Computed values

rhombohedral lanthanum gallate, hydrogen interstitial defect, at the defect's most favorable μ limit by r²SCAN with HSE06 band edges → E_f(q = +1, E_F = E_VBM) -1.17 eV, E_f(q = -1, E_F = E_VBM) 7.01 eV
BaMg5As4 (P-3m1, #164), vacant arsenic site, 2d (1/3, 2/3, z) with z = 0.39, growth limit where the defect's ΔH_f is lowest by r²SCAN with HSE06 band edges (remark: further charges may be stable) → E_f(q = +3, E_F = E_VBM) -0.04 eV, E_f(q = +2, E_F = E_VBM) -0.01 eV, E_f(q = +1, E_F = E_VBM) 0.31 eV, E_f(q = 0, E_F = E_VBM) 1.68 eV
Cd4SeS3 (Pmn21, #31), indium incorporated on the cadmium sublattice, Wyckoff site 4b, x = 0.24, y = 0.66, z = 0.98, growth conditions minimizing the defect formation energy by r²SCAN+rVV10 with HSE06 band edges → E_f(q = +1, E_F = E_VBM) -1.53 eV, E_f(q = 0, E_F = E_VBM) 0.49 eV
MgHgO2 (R-3m, #166), lithium incorporated on the magnesium sublattice, chemical potentials set by the host's decomposition products by r²SCAN with HSE06 band edges (remark: further charges may be stable) → E_f(q = 0, E_F = E_VBM) 2.34 eV, E_f(q = -1, E_F = E_VBM) 3.10 eV